Simulation summary

[DFT-PBE] tetragonal PbTiO3 (P4mm), at 8 GPa: calculated smallest valence-to-conduction band gap at the same k-point = 1.873 eV
[PET-MAD-S 1.6 (machine-learned potential)] RuMoNb2 (P4/mmm, No. 123) (remark: without LO-TO splitting): top zone-centre optical mode = 255 cm^-1
[r²SCAN+U] CrCoO4 (I-4, No. 82): ΔHf = -1.50 eV per atom
[DFT-PBE] Si2B2O7 (C2, No. 5): net magnetization = 0.00 Bohr magnetons per atom
[DFT-PBEsol] wurtzite BN, +2% biaxial strain in the (10-10) plane: energy difference ΔE with respect to the unstrained lattice = 14.23 meV atom⁻¹, mean in-plane normal stress in the tension-positive convention = 19.11 GPa
[HSE06 with spin-orbit coupling] Tl2Se3P2F12 (P1, No. 1): proportion of conduction band edge spin polarization along one axis, HSE06 hybrid functional = 99 %, overall single-axis fraction of the CBM spin texture (HSE06) = 99 %, valley splitting at the valence band maximum (HSE06) = 0.000 meV, HSE06 lowest direct band gap minus fundamental band gap, both including spin–orbit coupling = 0.09 eV
[DFT-r2SCAN] NbHfN2 (P-6m2, No. 187), on the lattice of HfWN2: density of states within about 0.2 eV of the Fermi energy = 0.417 states/eV per atom, average Fermi velocity = 3.739 10⁵ m/s, intraband plasma frequency ωp (isotropic average) = 3.914 eV, basal-plane Drude plasma energy ħω_p = 4.397 eV, c-axis Drude plasma frequency = 2.699 eV, directionally averaged resistivity–mean free path product = 13.11 10⁻¹⁶ Ω m²
[DFT-r2SCAN] Al3Mn2Y (Cmmm, No. 65): net magnetization = 0.00 Bohr magnetons per atom